With r2SCAN, we obtain for GeSi5 (P-3m1, No. 164) ([0001] axis strained uniaxially by +2%) a lowest zone-center optical phonon frequency (negative if imaginary) of 62.36 cm⁻¹.
With vdW-DF3-opt2, we obtain for TiIrBi (F-43m, No. 216) a lowest zone-center optical phonon frequency (negative if imaginary) of 162.7 cm⁻¹.
Calculations on ScSbS2 (P1, No. 1) (fixed ScBiS2 cell) with r2SCAN yield a lowest zone-center optical phonon frequency (negative if imaginary) of 48.69 cm⁻¹.
Calculations on Sr3CoO6 (C2/m, No. 12) (fixed Ba3CoO6 cell) with PBEsol yield a lowest zone-center optical phonon frequency (negative if imaginary) of 65.11 cm⁻¹.
With LDA, we obtain for Pb3Sn2SeTe4 (R-3m, No. 166) a lowest zone-center optical phonon frequency (negative if imaginary) of 13.45 cm⁻¹.
Calculations on Au3Ag2 (C2/m, No. 12) (+2.4% biaxial (001) strain at constant perpendicular cell length) with EAM (force field) yield a lowest zone-center optical phonon frequency (negative if imaginary) of 55.01 cm⁻¹.
With r²SCAN+D3(BJ), we obtain for PtSe2 (R-3m, No. 166) a lowest zone-center optical phonon frequency (negative if imaginary) of 178.1 cm⁻¹.
With optPBE-vdW, we obtain for NbMoSSe3 (P3m1, No. 156) a lowest zone-center optical phonon frequency (negative if imaginary) of 19.73 cm⁻¹.
With r2SCAN, we obtain for SrNbNO2 (I4cm, No. 108) ([110] axis strained uniaxially by +0.5%) a lowest zone-center optical phonon frequency (negative if imaginary) of 70.43 cm⁻¹.
Calculations on CdMoF6 (R-3) (on the lattice of ZnMoF6) with SevenNet-0 (machine-learned potential) yield a lowest zone-center optical phonon frequency (negative if imaginary) of -192.0 cm⁻¹.
With PBEsol, we obtain for carobbiite (KF) (+1.6% equibiaxial strain in (111)) a lowest zone-center optical phonon frequency (negative if imaginary) of 172.5 cm⁻¹.
Calculations on Rb3NaAuICl2 (Pm, No. 6) with PET-OMAD-S (machine-learned potential) yield a lowest zone-center optical phonon frequency (negative if imaginary) of 27.81 cm⁻¹.
With r2SCAN, we obtain for Ta4Nb4NiPd3 (I4mm) (at 6 GPa) a lowest zone-center optical phonon frequency (negative if imaginary) of 61.19 cm⁻¹.
With r2SCAN, we obtain for AgCd2InS4 (I-42m, No. 121) (-1.5% equibiaxial strain in (001)) a lowest zone-center optical phonon frequency (negative if imaginary) of 40.68 cm⁻¹.
Calculations on MnSi2 (P4/mmm, No. 123) with r2SCAN (remark: doubtful: differences from other cells or methods may come from unequal k-meshes, smearings or other settings) yield a lowest zone-center optical phonon frequency (negative if imaginary) of 191.6 cm⁻¹.
With r2SCAN, we obtain for MgCd2Te3 (P3m1) a lowest zone-center optical phonon frequency (negative if imaginary) of 27.52 cm⁻¹, a mean κ_lat (T = 300 K) of 5.538 W/m·K, a 300 K lattice thermal conductivity (LTC) transverse to the c axis of 5.920 W/m·K, a κph ∥ c at 300 K of 4.773 W/m·K and a direction-averaged lattice contribution to the thermal conductivity at 300 K with every element isotopically pure of 5.662 W/m·K.
With HSE06, we obtain for SbAlPAs (P-4m2, No. 115) a lowest zone-center optical phonon frequency (negative if imaginary) of -106.0 cm⁻¹.
Calculations on Zr4CN3 (R-3m, No. 166) (applied [0001]–[1-100] shear of +3%) with PET-MAD-S 1.6 (machine-learned potential) yield a lowest zone-center optical phonon frequency (negative if imaginary) of 109.6 cm⁻¹.
With r²SCAN+rVV10, we obtain for BN (P-6m2, No. 187) ([1-100] axis strained uniaxially by -3%) a lowest zone-center optical phonon frequency (negative if imaginary) of 47.04 cm⁻¹.
With PET-OMat-S (machine-learned potential), we obtain for MoNb2C (Cmcm, No. 63) a lowest zone-center optical phonon frequency (negative if imaginary) of 44.11 cm⁻¹.
With HSE06, we obtain for Co2Si (Fm-3m, No. 225) (remark: doubtful: the result may have an error that comes from the set-up or the analysis) a lowest zone-center optical phonon frequency (negative if imaginary) of -368.3 cm⁻¹.
Calculations on LaYSbTe (R3m, No. 160) with PBEsol yield a lowest zone-center optical phonon frequency (negative if imaginary) of 109.8 cm⁻¹, a phonon-limited basal-plane resistivity at 300 K of 21.07 μΩ·cm, a ρc (phonon-limited, 300 K) of 19.56 μΩ·cm, an electron-phonon mass enhancement parameter λ of 0.243 and an electron MFP at 300 K of 9.943 nm.
With r²SCAN+D3(BJ), we obtain for ZrSn2Se4Te2 (P3m1, No. 156) a lowest zone-center optical phonon frequency (negative if imaginary) of 16.41 cm⁻¹.
Calculations on NiSe2 (P-3m1, No. 164) with r²SCAN+rVV10 yield a lowest zone-center optical phonon frequency (negative if imaginary) of 137.4 cm⁻¹.